DFT results

BaAgGe2 (space group Cmcm, no. 63) | r2SCAN meta-GGA | convex hull distance ΔE_hull: 54 meV/atom | cohesive energy per atom: 3.59 eV atom⁻¹ | DOS(EF): 0.27 per eV per atom | bare Sommerfeld coefficient: 2.56 mJ/(mol K²) | density: 6.12 g/cm³
Ti3Ta2MoB4 (space group Amm2, no. 38) | r2SCAN meta-GGA | convex hull distance ΔE_hull: 53 meV/atom | cohesive energy per atom: 6.74 eV atom⁻¹ | DOS(EF): 0.53 per eV per atom | bare Sommerfeld coefficient: 12.4 mJ/(mol K²) | density: 9.08 g/cm³ | formation energy with SOC: -0.708 eV atom⁻¹
Er2Rh3Ge (space group R-3m, no. 166) | r2SCAN meta-GGA | convex hull distance ΔE_hull: 0.0 meV/atom | DOS(EF): 0.52 per eV per atom | bare Sommerfeld coefficient: 7.38 mJ/(mol K²) | density: 11.48 g/cm³
YCuGa (space group P-6m2, no. 187) | r2SCAN meta-GGA | convex hull distance ΔE_hull: 12 meV/atom | cohesive energy per atom: 4.19 eV atom⁻¹ | DOS(EF): 0.50 per eV per atom | bare Sommerfeld coefficient: 3.54 mJ/(mol K²) | density: 6.42 g/cm³
Mg2NiAg (space group P4/mmm, no. 123) | r2SCAN meta-GGA | convex hull distance ΔE_hull: 42 meV/atom | cohesive energy per atom: 2.87 eV atom⁻¹ | DOS(EF): 0.34 per eV per atom | bare Sommerfeld coefficient: 3.20 mJ/(mol K²) | density: 5.62 g/cm³
Ba2Au6GaGe (space group Immm, no. 71) | r2SCAN meta-GGA | convex hull distance ΔE_hull: 85 meV/atom | cohesive energy per atom: 3.66 eV atom⁻¹ | DOS(EF): 0.29 per eV per atom | bare Sommerfeld coefficient: 6.9 mJ/(mol K²) | density: 10.56 g/cm³ | formation energy with SOC: -0.511 eV atom⁻¹
Li3Cr2US6 (space group C2/m, no. 12) | r2SCAN meta-GGA | convex hull distance ΔE_hull: 31 meV/atom | cohesive energy per atom: 4.34 eV atom⁻¹ | DOS(EF): 0.07 per eV per atom | bare Sommerfeld coefficient: 1.9 mJ/(mol K²) | density: 4.35 g/cm³ | formation energy with SOC: -1.427 eV atom⁻¹
Ti4Mo3Ga (space group Pmmm, no. 47) | r2SCAN meta-GGA | convex hull distance ΔE_hull: 58 meV/atom | cohesive energy per atom: 5.02 eV atom⁻¹ | DOS(EF): 0.92 per eV per atom | bare Sommerfeld coefficient: 17.36 mJ/(mol K²) | density: 7.25 g/cm³
Hf5Co4Cu (space group P4/mmm, no. 123) | r2SCAN meta-GGA | convex hull distance ΔE_hull: 19 meV/atom | cohesive energy per atom: 5.81 eV atom⁻¹ | DOS(EF): 0.43 per eV per atom | bare Sommerfeld coefficient: 10.1 mJ/(mol K²) | density: 12.3 g/cm³ | formation energy with SOC: -0.355 eV atom⁻¹
Y2Mg3Ga2 (space group C2/m) | r2SCAN meta-GGA | convex hull distance ΔE_hull: 88 meV/atom | cohesive energy per atom: 3.13 eV atom⁻¹ | DOS(EF): 0.64 per eV per atom | bare Sommerfeld coefficient: 10.57 mJ/(mol K²) | density: 3.96 g/cm³
Sr8Sn2Si (space group C2/m) | r2SCAN meta-GGA | convex hull distance ΔE_hull: 95 meV/atom | cohesive energy per atom: 2.76 eV atom⁻¹ | DOS(EF): 0.36 per eV per atom | bare Sommerfeld coefficient: 9.2 mJ/(mol K²) | density: 3.70 g/cm³ | formation energy with SOC: -0.442 eV atom⁻¹
Mg3Pd2CuIn3 (space group P-62m) | r2SCAN meta-GGA | convex hull distance ΔE_hull: 20 meV/atom | cohesive energy per atom: 3.11 eV atom⁻¹ | DOS(EF): 0.33 per eV per atom | bare Sommerfeld coefficient: 6.93 mJ/(mol K²) | density: 7.01 g/cm³
YTaGa (space group P4/nmm, no. 129) | r2SCAN meta-GGA | convex hull distance ΔE_hull: 82 meV/atom | cohesive energy per atom: 5.40 eV atom⁻¹ | DOS(EF): 0.36 per eV per atom | bare Sommerfeld coefficient: 2.52 mJ/(mol K²) | density: 8.63 g/cm³ | formation energy with SOC: -0.429 eV atom⁻¹
RbPtUSe3 (space group Cmcm) | r²SCAN+rVV10 | convex hull distance ΔE_hull: 34 meV/atom | cohesive energy per atom: 4.74 eV atom⁻¹ | DOS(EF): 0.43 per eV per atom | bare Sommerfeld coefficient: 6.06 mJ/(mol K²) | density: 7.84 g/cm³ | formation energy with SOC: -1.224 eV atom⁻¹
La3GeSe2 (space group Immm, no. 71) | r²SCAN+rVV10 | convex hull distance ΔE_hull: 0.0 meV/atom | cohesive energy per atom: 5.62 eV atom⁻¹ | DOS(EF): 0.33 per eV per atom | bare Sommerfeld coefficient: 4.68 mJ/(mol K²) | density: 6.15 g/cm³
Hf4C2Se (space group R-3m, no. 166) | r2SCAN meta-GGA | convex hull distance ΔE_hull: 51 meV/atom | cohesive energy per atom: 7.20 eV atom⁻¹ | DOS(EF): 0.28 per eV per atom | bare Sommerfeld coefficient: 4.55 mJ/(mol K²) | density: 11.98 g/cm³ | formation energy with SOC: -1.026 eV atom⁻¹
MgRh3B (space group Amm2, no. 38) | r2SCAN meta-GGA | convex hull distance ΔE_hull: 61 meV/atom | cohesive energy per atom: 5.25 eV atom⁻¹ | DOS(EF): 0.70 per eV per atom | bare Sommerfeld coefficient: 8.20 mJ/(mol K²) | density: 8.64 g/cm³
ThU3S4 (space group Cmmm) | r2SCAN meta-GGA | convex hull distance ΔE_hull: 0.0 meV/atom | cohesive energy per atom: 6.10 eV atom⁻¹ | DOS(EF): 0.55 per eV per atom | bare Sommerfeld coefficient: 10.40 mJ/(mol K²) | density: 9.96 g/cm³ | formation energy with SOC: -1.808 eV atom⁻¹
Mg2Ni3Sb (space group R-3m, no. 166) | r2SCAN meta-GGA | convex hull distance ΔE_hull: 74 meV/atom | cohesive energy per atom: 3.55 eV atom⁻¹ | DOS(EF): 0.54 per eV per atom | bare Sommerfeld coefficient: 7.62 mJ/(mol K²) | density: 6.42 g/cm³ | formation energy with SOC: -0.227 eV atom⁻¹
La6NiIr3 (space group P2_1/m, no. 11) | r2SCAN meta-GGA | convex hull distance ΔE_hull: 41 meV/atom | cohesive energy per atom: 5.56 eV atom⁻¹ | DOS(EF): 0.66 per eV per atom | bare Sommerfeld coefficient: 15.6 mJ/(mol K²) | density: 8.42 g/cm³ | formation energy with SOC: -0.574 eV atom⁻¹
Ba3Rh2In3 (space group Cmcm, no. 63) | r2SCAN meta-GGA | convex hull distance ΔE_hull: 25 meV/atom | cohesive energy per atom: 3.52 eV atom⁻¹ | DOS(EF): 0.69 per eV per atom | bare Sommerfeld coefficient: 13.04 mJ/(mol K²) | density: 6.58 g/cm³
Mg2AgBi (space group P4/mmm, no. 123) | r2SCAN meta-GGA | convex hull distance ΔE_hull: 156 meV/atom | cohesive energy per atom: 2.25 eV atom⁻¹ | DOS(EF): 0.36 per eV per atom | bare Sommerfeld coefficient: 3.40 mJ/(mol K²) | density: 6.79 g/cm³ | formation energy with SOC: -0.091 eV atom⁻¹
Cs2MnSe3 (space group Cmcm) | r²SCAN+rVV10 | convex hull distance ΔE_hull: 66 meV/atom | cohesive energy per atom: 3.28 eV atom⁻¹ | DOS(EF): 0.09 per eV per atom | bare Sommerfeld coefficient: 1.32 mJ/(mol K²) | density: 4.66 g/cm³
ZrRu3Ga2 (space group P-3m1, no. 164) | r2SCAN meta-GGA | convex hull distance ΔE_hull: 0.0 meV/atom | cohesive energy per atom: 5.59 eV atom⁻¹ | DOS(EF): 0.59 per eV per atom | bare Sommerfeld coefficient: 8.40 mJ/(mol K²) | density: 10.05 g/cm³